DFT results

* La6Ag2O in P2_1/c, no. 14: DFT (r2SCAN) formation energy relative to the convex hull 47 meV per atom, cohesive energy of the solid 4.33 eV per atom, electronic density of states at the Fermi level N(EF) 0.85 per eV per atom, bare linear specific-heat coefficient γb 17.91 mJ/(mol K²), density ρ 6.60 g/cm3
* LaCo3Ga2 in P6/mmm, no. 191: DFT (r2SCAN) formation energy relative to the convex hull 176 meV per atom, cohesive energy of the solid 4.20 eV per atom, electronic density of states at the Fermi level N(EF) 0.52 per eV per atom, bare linear specific-heat coefficient γb 7.26 mJ/(mol K²), density ρ 7.97 g/cm3
* Na3AmBi2 in P-3m1, no. 164: r2SCAN+rVV10 formation energy relative to the convex hull 38 meV per atom, cohesive energy of the solid 2.42 eV per atom, electronic density of states at the Fermi level N(EF) 0.43 per eV per atom, bare linear specific-heat coefficient γb 6.06 mJ/(mol K²), density ρ 7.03 g/cm3, heat of formation with spin-orbit effects included -0.573 eV per atom
* Sr5Pb3 in I4/mcm, no. 140: DFT (r2SCAN) formation energy relative to the convex hull 12 meV per atom, cohesive energy of the solid 2.89 eV per atom, electronic density of states at the Fermi level N(EF) 0.23 per eV per atom, bare linear specific-heat coefficient γb 4.40 mJ/(mol K²), density ρ 5.62 g/cm3, heat of formation with spin-orbit effects included -0.729 eV per atom
* Ba2IrIn6 in P-3m1: DFT (r2SCAN) formation energy relative to the convex hull 89 meV per atom, cohesive energy of the solid 3.30 eV per atom, electronic density of states at the Fermi level N(EF) 0.50 per eV per atom, bare linear specific-heat coefficient γb 10.71 mJ/(mol K²), density ρ 7.56 g/cm3, heat of formation with spin-orbit effects included -0.454 eV per atom
* CuAu4Si in P-1, no. 2: DFT (r2SCAN) formation energy relative to the convex hull 36 meV per atom, cohesive energy of the solid 3.71 eV per atom, electronic density of states at the Fermi level N(EF) 0.26 per eV per atom, bare linear specific-heat coefficient γb 3.72 mJ/(mol K²), density ρ 14.5 g/cm3, heat of formation with spin-orbit effects included -0.009 eV per atom
* Ba2LuRhO6 in Fm-3m, no. 225: DFT (r2SCAN) formation energy relative to the convex hull 0.0 meV per atom, cohesive energy of the solid 5.66 eV per atom, electronic density of states at the Fermi level N(EF) 0.34 per eV per atom, bare linear specific-heat coefficient γb 8.1 mJ/(mol K²), density ρ 7.64 g/cm3
* Y3CF3 in R-3, no. 148: DFT (r2SCAN) formation energy relative to the convex hull 90 meV per atom, cohesive energy of the solid 5.93 eV per atom, electronic density of states at the Fermi level N(EF) 0.46 per eV per atom, bare linear specific-heat coefficient γb 7.56 mJ/(mol K²), density ρ 4.99 g/cm3
* V6Ga2Al in P-1, no. 2: DFT (r2SCAN) formation energy relative to the convex hull 79 meV per atom, cohesive energy of the solid 4.35 eV per atom, electronic density of states at the Fermi level N(EF) 0.75 per eV per atom, bare linear specific-heat coefficient γb 15.84 mJ/(mol K²), density ρ 6.37 g/cm3
* MgAg14Al in Amm2, no. 38: DFT (r2SCAN) formation energy relative to the convex hull 24 meV per atom, cohesive energy of the solid 2.87 eV per atom, electronic density of states at the Fermi level N(EF) 0.33 per eV per atom, bare linear specific-heat coefficient γb 12.5 mJ/(mol K²), density ρ 9.41 g/cm3
* Cu7Te4 in P-3m1, no. 164: DFT (r2SCAN) formation energy relative to the convex hull 0.0 meV per atom, cohesive energy of the solid 3.38 eV per atom, electronic density of states at the Fermi level N(EF) 0.27 per eV per atom, bare linear specific-heat coefficient γb 7.0 mJ/(mol K²), density ρ 7.31 g/cm3, heat of formation with spin-orbit effects included -0.075 eV per atom
* La5Mg in P-62m, no. 189: DFT (r2SCAN) formation energy relative to the convex hull 46 meV per atom, cohesive energy of the solid 3.57 eV per atom, electronic density of states at the Fermi level N(EF) 1.47 per eV per atom, bare linear specific-heat coefficient γb 20.82 mJ/(mol K²), density ρ 5.72 g/cm3